{"formula": "Rb2CoO3", "sg": "Cmce", "case": "at 300 K", "xc": "r2SCAN+U", "wavenumber below which modes carry 50% of the heat in a polycrystal with 100 nm grains [cm-1]": 42, "wavenumber below which modes carry 90% of the heat in a polycrystal with 100 nm grains [cm-1]": 209}
{"formula": "BeCN₂", "sg": "I4̄m2", "case": "at 300 K", "xc": "r²SCAN", "wavenumber below which modes carry 50% of the heat in a polycrystal with 100 nm grains [cm-1]": 202, "wavenumber below which modes carry 90% of the heat in a polycrystal with 100 nm grains [cm-1]": 361}
{"formula": "Ba3UVS6", "sg": "R-3c", "case": "at 600 K", "xc": "r2SCAN+rVV10", "wavenumber below which modes carry 50% of the heat in a polycrystal with 100 nm grains [cm-1]": 43, "wavenumber below which modes carry 90% of the heat in a polycrystal with 100 nm grains [cm-1]": 111}
{"formula": "CdGaON", "sg": "Pca2₁", "case": "at 300 K", "xc": "r²SCAN", "wavenumber below which modes carry 50% of the heat in a polycrystal with 100 nm grains [cm-1]": 87, "wavenumber below which modes carry 90% of the heat in a polycrystal with 100 nm grains [cm-1]": 205}
{"formula": "GeIrS", "sg": "P21/c", "case": "at 300 K", "xc": "r²SCAN", "wavenumber below which modes carry 50% of the heat in a polycrystal with 100 nm grains [cm-1]": 86, "wavenumber below which modes carry 90% of the heat in a polycrystal with 100 nm grains [cm-1]": 134}
{"formula": "NaInO2", "sg": "R-3m", "case": "at 300 K", "xc": "r²SCAN", "wavenumber below which modes carry 50% of the heat in a polycrystal with 100 nm grains [cm-1]": 120, "wavenumber below which modes carry 90% of the heat in a polycrystal with 100 nm grains [cm-1]": 214}
{"formula": "AgCoO₂", "sg": "P6₃/mmc", "case": "at 300 K", "xc": "r2SCAN+U", "wavenumber below which modes carry 50% of the heat in a polycrystal with 100 nm grains [cm-1]": 176, "wavenumber below which modes carry 90% of the heat in a polycrystal with 100 nm grains [cm-1]": 344}
{"formula": "Ti3P-type Ta₃Si", "case": "at 300 K", "xc": "r²SCAN", "wavenumber below which modes carry 50% of the heat in a polycrystal with 100 nm grains [cm-1]": 83, "wavenumber below which modes carry 90% of the heat in a polycrystal with 100 nm grains [cm-1]": 139}
{"formula": "SrMg₅P₄", "sg": "P3̄m1", "case": "at 300 K", "xc": "r²SCAN", "wavenumber below which modes carry 50% of the heat in a polycrystal with 100 nm grains [cm-1]": 94, "wavenumber below which modes carry 90% of the heat in a polycrystal with 100 nm grains [cm-1]": 274}
{"formula": "BaPt(AsO₄)₂", "sg": "P3̄", "case": "at 300 K", "xc": "r²SCAN", "wavenumber below which modes carry 50% of the heat in a polycrystal with 100 nm grains [cm-1]": 57, "wavenumber below which modes carry 90% of the heat in a polycrystal with 100 nm grains [cm-1]": 249}
{"formula": "BeSnAsP", "sg": "I2₁2₁2₁", "case": "at 600 K", "xc": "r²SCAN", "wavenumber below which modes carry 50% of the heat in a polycrystal with 100 nm grains [cm-1]": 66, "wavenumber below which modes carry 90% of the heat in a polycrystal with 100 nm grains [cm-1]": 135}
{"formula": "NiAs₂O₄", "sg": "P4₂/mbc", "case": "at 600 K", "xc": "r2SCAN+U", "wavenumber below which modes carry 50% of the heat in a polycrystal with 100 nm grains [cm-1]": 62, "wavenumber below which modes carry 90% of the heat in a polycrystal with 100 nm grains [cm-1]": 277}
{"formula": "Mg₅ZnO₆", "sg": "C2/m", "case": "at 300 K", "xc": "r²SCAN", "wavenumber below which modes carry 50% of the heat in a polycrystal with 100 nm grains [cm-1]": 219, "wavenumber below which modes carry 90% of the heat in a polycrystal with 100 nm grains [cm-1]": 441}
{"formula": "TmCrTeO6", "sg": "P-31c", "case": "at 600 K", "xc": "r2SCAN+U", "wavenumber below which modes carry 50% of the heat in a polycrystal with 100 nm grains [cm-1]": 86, "wavenumber below which modes carry 90% of the heat in a polycrystal with 100 nm grains [cm-1]": 311}
{"formula": "SrSnS₃", "sg": "Cmcm", "case": "at 300 K", "xc": "r²SCAN", "wavenumber below which modes carry 50% of the heat in a polycrystal with 100 nm grains [cm-1]": 68, "wavenumber below which modes carry 90% of the heat in a polycrystal with 100 nm grains [cm-1]": 162}
{"formula": "La₂HfO₅", "sg": "Pnma", "case": "at 300 K", "xc": "r²SCAN", "wavenumber below which modes carry 50% of the heat in a polycrystal with 100 nm grains [cm-1]": 69, "wavenumber below which modes carry 90% of the heat in a polycrystal with 100 nm grains [cm-1]": 172}
{"formula": "Ni2WSe4", "sg": "I-42m", "case": "at 300 K", "xc": "r2SCAN+rVV10", "wavenumber below which modes carry 50% of the heat in a polycrystal with 100 nm grains [cm-1]": 45, "wavenumber below which modes carry 90% of the heat in a polycrystal with 100 nm grains [cm-1]": 116}
{"formula": "CaCd₂Sb₂", "sg": "P3̄m1", "case": "at 300 K", "xc": "r2SCAN+rVV10", "wavenumber below which modes carry 50% of the heat in a polycrystal with 100 nm grains [cm-1]": 37, "wavenumber below which modes carry 90% of the heat in a polycrystal with 100 nm grains [cm-1]": 112}
{"formula": "CuCoO₃", "sg": "R3̄", "case": "at 300 K", "xc": "r2SCAN+U", "wavenumber below which modes carry 50% of the heat in a polycrystal with 100 nm grains [cm-1]": 142, "wavenumber below which modes carry 90% of the heat in a polycrystal with 100 nm grains [cm-1]": 267}
{"formula": "MnTaWO6", "sg": "P42nm", "case": "at 600 K", "xc": "r2SCAN+U", "wavenumber below which modes carry 50% of the heat in a polycrystal with 100 nm grains [cm-1]": 82, "wavenumber below which modes carry 90% of the heat in a polycrystal with 100 nm grains [cm-1]": 277}
{"formula": "BaAl2SiS6", "sg": "P1", "case": "at 600 K", "xc": "r²SCAN", "wavenumber below which modes carry 50% of the heat in a polycrystal with 100 nm grains [cm-1]": 54, "wavenumber below which modes carry 90% of the heat in a polycrystal with 100 nm grains [cm-1]": 348}
{"formula": "LaHICl", "sg": "P6₃mc", "case": "at 600 K", "xc": "r2SCAN+rVV10", "wavenumber below which modes carry 50% of the heat in a polycrystal with 100 nm grains [cm-1]": 54, "wavenumber below which modes carry 90% of the heat in a polycrystal with 100 nm grains [cm-1]": 124}
{"formula": "CrI3", "sg": "C2/m", "case": "at 600 K", "xc": "r2SCAN+U+rVV10", "wavenumber below which modes carry 50% of the heat in a polycrystal with 100 nm grains [cm-1]": 36, "wavenumber below which modes carry 90% of the heat in a polycrystal with 100 nm grains [cm-1]": 85}
{"formula": "Ba₄TeS₃", "sg": "Cmmm", "case": "at 300 K", "xc": "r2SCAN+rVV10", "wavenumber below which modes carry 50% of the heat in a polycrystal with 100 nm grains [cm-1]": 46, "wavenumber below which modes carry 90% of the heat in a polycrystal with 100 nm grains [cm-1]": 100}
{"formula": "BaSr₂Si₃O₉", "sg": "P1̄", "case": "at 300 K", "xc": "r²SCAN", "wavenumber below which modes carry 50% of the heat in a polycrystal with 100 nm grains [cm-1]": 64, "wavenumber below which modes carry 90% of the heat in a polycrystal with 100 nm grains [cm-1]": 243}
{"formula": "Ba₃Cu₂O₄F₂", "sg": "I4/mmm", "case": "at 300 K", "xc": "r²SCAN", "wavenumber below which modes carry 50% of the heat in a polycrystal with 100 nm grains [cm-1]": 92, "wavenumber below which modes carry 90% of the heat in a polycrystal with 100 nm grains [cm-1]": 309}
{"formula": "CdSc2Se4", "sg": "Fd-3m", "case": "at 300 K", "xc": "r2SCAN+rVV10", "wavenumber below which modes carry 50% of the heat in a polycrystal with 100 nm grains [cm-1]": 47, "wavenumber below which modes carry 90% of the heat in a polycrystal with 100 nm grains [cm-1]": 202}
{"formula": "CaNiP₂O₇", "sg": "P1̄", "case": "at 600 K", "xc": "r2SCAN+U", "wavenumber below which modes carry 50% of the heat in a polycrystal with 100 nm grains [cm-1]": 78, "wavenumber below which modes carry 90% of the heat in a polycrystal with 100 nm grains [cm-1]": 332}
{"formula": "Mg2NiO3", "sg": "C2/m", "case": "at 300 K", "xc": "r2SCAN+U", "wavenumber below which modes carry 50% of the heat in a polycrystal with 100 nm grains [cm-1]": 158, "wavenumber below which modes carry 90% of the heat in a polycrystal with 100 nm grains [cm-1]": 387}
{"formula": "K2Zn3O4", "sg": "C2/c", "case": "at 300 K", "xc": "r²SCAN", "wavenumber below which modes carry 50% of the heat in a polycrystal with 100 nm grains [cm-1]": 65, "wavenumber below which modes carry 90% of the heat in a polycrystal with 100 nm grains [cm-1]": 199}
{"formula": "Ni₂Mn₃O₈", "sg": "C2/m", "case": "at 300 K", "xc": "r2SCAN+U", "wavenumber below which modes carry 50% of the heat in a polycrystal with 100 nm grains [cm-1]": 117, "wavenumber below which modes carry 90% of the heat in a polycrystal with 100 nm grains [cm-1]": 285}
{"formula": "BiNiO(AsO4)", "sg": "P-1", "case": "at 600 K", "xc": "r2SCAN+U", "wavenumber below which modes carry 50% of the heat in a polycrystal with 100 nm grains [cm-1]": 50, "wavenumber below which modes carry 90% of the heat in a polycrystal with 100 nm grains [cm-1]": 197}